Calculated properties

GGA-PBEsol run on Mn3HgS2Te2 [P3m1] (remark: not the ground state) finished: electronic density of states near the Fermi level (within about 0.2 eV) = 0.481 states/eV per atom, spin polarization near the Fermi level = -65.69 %, maximum local spin moment = 4.323 Bohr magnetons
DFT-LDA run on AuAgIn3Sn [Pmm2], at 4.5 GPa finished: electronic density of states near the Fermi level (within about 0.2 eV) = 0.357 states/eV per atom
MS2 run on tetragonal CrVMoTaC2 [P4mm, tetragonal] finished: electronic density of states near the Fermi level (within about 0.2 eV) = 0.506 states/eV per atom
r²SCAN run on tetragonal Pd2HfAl [P4/mmm, tetragonal] finished: electronic density of states near the Fermi level (within about 0.2 eV) = 0.698 states/eV per atom, mean Fermi speed = 4.685 10⁵ m/s, directionally averaged bare plasma frequency = 6.196 eV, ħω_p,ab = 6.704 eV, bare c-axis plasma frequency ω_p,c = 5.028 eV, ρ × λ (directional average) = 8.069 10⁻¹⁶ Ω m²
WC run on tetragonal Fe3Ta2Nb [P4/mmm, tetragonal] finished: electronic density of states near the Fermi level (within about 0.2 eV) = 0.815 states/eV per atom, spin polarization near the Fermi level = 64.62 %, maximum local spin moment = 1.198 Bohr magnetons
HSE12 run on trigonal VTi3C2As2 [P3m1, trigonal] finished: electronic density of states near the Fermi level (within about 0.2 eV) = 0.344 states/eV per atom
r2SCAN+rVV10 run on rhombohedral TiNbCN [R3m, rhombohedral] finished: electronic density of states near the Fermi level (within about 0.2 eV) = 0.337 states/eV per atom, mean Fermi speed = 6.464 10⁵ m/s
GGA-PBEsol run on rhombohedral Mn4GeTe5 [R-3m, rhombohedral] (remark: not the ground state) finished: electronic density of states near the Fermi level (within about 0.2 eV) = 0.582 states/eV per atom, spin polarization near the Fermi level = -28.59 %, G_VRH = 31.29 GPa, VRH-averaged elastic modulus E = 75.63 GPa, stiffness matrix element C11 = 82.35 GPa, stiffness matrix element C12 = 17.42 GPa
r2SCAN+D3(BJ)-ATM run on cubic In2Ca6O [Fm-3m, cubic] finished: electronic density of states near the Fermi level (within about 0.2 eV) = 1.004 states/eV per atom
r²SCAN run on Sc2C [R-3m] finished: electronic density of states near the Fermi level (within about 0.2 eV) = 0.636 states/eV per atom, mean Fermi speed = 1.870 10⁵ m/s
DFT-LDA run on orthorhombic GaNiV4 [Cmmm, orthorhombic], (010) surface plane, 12.4 Å slab finished: electronic density of states near the Fermi level (within about 0.2 eV) = 1.198 states/eV per atom
r²SCAN run on HfTiAg4Al2 [P-6m2], on the lattice of HfTiPd4Al2 finished: electronic density of states near the Fermi level (within about 0.2 eV) = 0.502 states/eV per atom
r2SCAN+D3(BJ) run on MoAs2 [C2/m], +4.5% uniaxial strain along [001], other dimensions held finished: electronic density of states near the Fermi level (within about 0.2 eV) = 0.269 states/eV per atom, strain-induced change in total energy = 28.11 meV/atom, axial stress under uniaxial loading (tensile positive) = 11.56 GPa
HSE run on ZrNbGe2 [P-6m2], at 5 GPa finished: electronic density of states near the Fermi level (within about 0.2 eV) = 0.378 states/eV per atom, mean Fermi speed = 6.938 10⁵ m/s
r²SCAN run on monoclinic PtCo3Fe [P21/m, monoclinic] finished: electronic density of states near the Fermi level (within about 0.2 eV) = 0.723 states/eV per atom, spin polarization near the Fermi level = -59.52 %, maximum local spin moment = 3.110 Bohr magnetons
GGA-PBEsol run on L10 IrNb, +0.8% (110) biaxial strain finished: electronic density of states near the Fermi level (within about 0.2 eV) = 0.829 states/eV per atom, mean Fermi speed = 6.150 10⁵ m/s, strain-induced change in total energy = 1.896 meV/atom, mean in-plane normal stress in the tension-positive convention = 2.288 GPa